Calculated properties

According to PBE+D3, gold gallium telluride (AuGaTe2) (R-3m) has a conventional cell volume (hexagonal axes) of 292.2 Å³, a number of atoms in the cell of 12 and a volume per atom of 24.35 Å³.
At the r2SCAN+rVV10 level, intermetallic RbK3Na2Bi2 (P3m1) shows a conventional cell volume (8 atoms) of 317.6 Å³.
According to rev-vdW-DF2, rhombohedral CrCl3 has a conventional cell volume (hexagonal axes, Z = 6) of 523.9 Å³ and a volume per atom of 21.83 Å³.
At the r²SCAN level, vanadium manganese germanide (VMn2Ge3) (Cmmm) shows a conventional cell volume (Z = 2) of 191.6 Å³.
According to r²SCAN, CsBiOF4 (Pmma) has a conventional cell volume (14 atoms) of 279.4 Å³ and a volume per atom of 19.96 Å³.
According to r2SCAN+D4, As1 Br1 Cd3 Se4 (P63mc) has a conventional cell volume of 497.5 Å³, a number of atoms in the cell of 18 and a volume per atom of 27.64 Å³.
According to PBE+D3, KInSe2 (I-42d) has a conventional cell volume of 515.9 Å³ and a number of atoms in the cell of 16.
According to GGA-PBEsol, intermetallic AgInSn (Amm2) has a conventional cell volume (6 atoms) of 134.5 Å³.
At the GGA-PBEsol level, scandium gallium nitride (ScGaN2) (R3m) shows a conventional cell volume (hexagonal axes, 12 atoms) of 153.9 Å³ and a volume per atom of 12.83 Å³.
At the r2SCAN+rVV10 level, K2SnBr4 (P21212) shows a conventional cell volume (14 atoms) of 484.5 Å³.
At the PET-OMat-S (machine-learned potential) level, Cu3BiS2Te2 (Cmm2) shows a conventional cell volume of 381.3 Å³, a number of atoms in the cell of 16 and a volume per atom of 23.83 Å³.
At the rVV10 level, molybdenum titanium selenide (MoTi2Se6) (C2/m) shows a conventional cell volume (Z = 2) of 392.8 Å³ and a volume per atom of 21.82 Å³.
According to GGA-PBEsol, silver gold cadmium antimonide (Ag7AuCd2Sb) (Cm) has a conventional cell volume (Z = 2) of 392.8 Å³ and a volume per atom of 17.85 Å³.
At the r²SCAN level, B2 K1 Na1 O4 (P1) shows a conventional cell volume of 303.8 Å³, a number of formula units Z of 3 and a volume per atom of 12.66 Å³.
At the B3LYP level, cadmium zinc oxide (CdZn15O16) (Cm) shows a conventional cell volume of 800.6 Å³ and a number of atoms in the cell of 64.
According to r2SCAN+rVV10, intermetallic ScRhBi (F-43m) has a conventional cell volume (Z = 4) of 260.4 Å³.
At the r²SCAN level, intermetallic Ca4PtAg3 (Pm) shows a conventional cell volume of 204.2 Å³ and a number of atoms in the cell of 8.
According to r2SCAN0, magnesium strontium antimonide (MgSr2Sb2) (P-3m1) has a conventional cell volume (Z = 1) of 172.5 Å³ and a volume per atom of 34.50 Å³.
According to r2SCAN+rVV10, As23 Mo1 Se24 Te12 (P1) has a conventional cell volume (60 atoms) of 1559 Å³.
At the SevenNet-0 (machine-learned potential) level, BaZr3O6 (P4/mmm) shows a conventional cell volume (10 atoms) of 145.9 Å³.
At the r²SCAN level, zirconium iridium boride (Zr2Ir6B) (Fm-3m) shows a conventional cell volume of 525.6 Å³ and a number of atoms in the cell of 36.
According to r²SCAN, ScHf3Ti2C (R3m) has a conventional cell volume (hexagonal axes, 21 atoms) of 389.8 Å³.
According to r²SCAN, B2 Ba3 O12 Ti3 (P31m) has a conventional cell volume (20 atoms) of 258.0 Å³.
At the HSE level, Cl1 O1 Tl3 (R-3) shows a conventional cell volume (hexagonal axes) of 873.3 Å³ and a number of atoms in the cell of 30.
At the MACE-MPA-0 (machine-learned potential) level, ZrSiC2 (R3m) shows a conventional cell volume (hexagonal axes) of 161.3 Å³ and a number of formula units Z of 3.
At the GGA-PBEsol level, HfNiZn5 (P4/mmm) shows a conventional cell volume of 105.6 Å³ and a number of formula units Z of 1.
According to HSE12s, intermetallic SrAu3 (R-3m) has a conventional cell volume (hexagonal axes) of 295.5 Å³ and a number of formula units Z of 3.
According to r²SCAN, C1 N2 Ti4 (P1) has a conventional cell volume of 153.9 Å³ and a number of formula units Z of 2.
According to r²SCAN, yttrium platinum germanide (Y2PtGe) (Amm2) has a conventional cell volume of 181.3 Å³ and a number of formula units Z of 2.
At the DFT-LDA level, antiperovskite Sc3InN (Pm-3m) shows a conventional cell volume of 83.18 Å³, a number of atoms in the cell of 5 and a volume per atom of 16.64 Å³.
According to rVV10, S8 Si3 Zr1 (C2/m) has a conventional cell volume of 479.2 Å³ and a number of formula units Z of 2.
According to HSE06+D3, LiBiS2 (I41/amd) has a conventional cell volume of 323.4 Å³ and a number of atoms in the cell of 16.